the RPA on formation and cohesion (on r²SCAN's orbitals) gives YCoC2 (space group Amm2, no. 38) a cohesive energy in the random-phase approximation of 6.09 eV atom⁻¹.
the RPA on formation and cohesion (on r²SCAN's orbitals) gives Zr4PtSi4 (space group P21/c) a cohesive energy in the random-phase approximation of 6.09 eV atom⁻¹.
the RPA on formation and cohesion (on r²SCAN's orbitals) predicts that NbRh5 (space group Cmmm, no. 65) has a cohesive energy in the random-phase approximation of 6.22 eV atom⁻¹ and a compound formation energy from RPA total energies of -0.35 eV atom⁻¹.
the RPA on formation and cohesion (on r²SCAN's orbitals) predicts that rock-salt CaO (space group Fm-3m) has a cohesive energy in the random-phase approximation of 5.24 eV atom⁻¹ and a compound formation energy from RPA total energies of -3.24 eV atom⁻¹. In the lab, it shows a cohesive energy of 5.55 eV per atom and a formation enthalpy of -635.09 kJ/mol (lime, 298 K, calorimetry).
the RPA on formation and cohesion (on r²SCAN's orbitals) predicts that alpha-GeTe has a cohesive energy in the random-phase approximation of 3.04 eV atom⁻¹. In the lab, GeTe (R3m) shows a cohesive energy of 589 kJ/mol (heats of formation).
the RPA on formation and cohesion (on r²SCAN's orbitals) predicts that ZnIn2GeN4 (space group I-42m, no. 121) has a cohesive energy in the random-phase approximation of 3.76 eV atom⁻¹.